Computed values

Formula; Symmetry; Method; ω_log [meV]; Clean-limit London penetration depth [nm]; Coherence length ξ of the defect-free superconductor [nm]; Superconducting gap anisotropy on the Fermi surface [%]; λ⟨ω²⟩ [meV²]
ordered Zr₄.₅Ti₀.₅In; P4/mmm, no. 123; DFT-PBEsol; 14.0; 85; 54; 31; 177
AsP₂Ru₃Ti₃; P3, no. 143; DFT-PBEsol; 12.1; 142; 4; 40; 478